the BiYO<sub>3</sub>/BaZr<sub>0.75</sub>Hf<sub>0.25</sub>O<sub>3</sub> heterojunction (substrate: BaZr<sub>0.75</sub>Hf<sub>0.25</sub>O<sub>3</sub>(001)) was studied in a dielectric-dependent hybrid + spin-orbit coupling, where its valence band lineup (BiYO<sub>3</sub> measured from BaZr<sub>0.75</sub>Hf<sub>0.25</sub>O<sub>3</sub>) equals 1.185 eV, its theoretical band gap of BiYO<sub>3</sub> equals 3.630 eV and its theoretical band gap of BaZr<sub>0.75</sub>Hf<sub>0.25</sub>O<sub>3</sub> equals 5.263 eV.
Within a dielectric-dependent hybrid + spin-orbit coupling, KTaO3/PbHf0.25Ge0.75O3 on KTaO3(001) is found to have a valence band lineup (KTaO<sub>3</sub> measured from PbHf<sub>0.25</sub>Ge<sub>0.75</sub>O<sub>3</sub>) of -0.931 eV, a theoretical band gap of KTaO<sub>3</sub> of 3.775 eV and a theoretical band gap of PbHf<sub>0.25</sub>Ge<sub>0.75</sub>O<sub>3</sub> of 2.865 eV.
Ba0.5Pb0.5Zr0.5Sn0.5O3/PbZrO3 on Ba0.5Pb0.5Zr0.5Sn0.5O3(001) was studied in a dielectric-dependent hybrid + spin-orbit coupling, where its valence band lineup (Ba<sub>0.5</sub>Pb<sub>0.5</sub>Zr<sub>0.5</sub>Sn<sub>0.5</sub>O<sub>3</sub> measured from PbZrO<sub>3</sub>) equals -0.568 eV, its theoretical band gap of Ba<sub>0.5</sub>Pb<sub>0.5</sub>Zr<sub>0.5</sub>Sn<sub>0.5</sub>O<sub>3</sub> equals 4.588 eV and its theoretical band gap of PbZrO<sub>3</sub> equals 3.485 eV.
Within a dielectric-dependent hybrid + spin-orbit coupling, the KTa<sub>0.5</sub>Nb<sub>0.5</sub>O<sub>3</sub>/PbTiO<sub>3</sub> heterojunction (substrate: Sr<sub>0.5</sub>Pb<sub>0.5</sub>Sn<sub>0.75</sub>Ti<sub>0.25</sub>O<sub>3</sub>(001)) is found to have a valence band lineup (KTa<sub>0.5</sub>Nb<sub>0.5</sub>O<sub>3</sub> measured from PbTiO<sub>3</sub>) of -1.070 eV, a theoretical band gap of KTa<sub>0.5</sub>Nb<sub>0.5</sub>O<sub>3</sub> of 3.227 eV and a theoretical band gap of PbTiO<sub>3</sub> of 2.318 eV.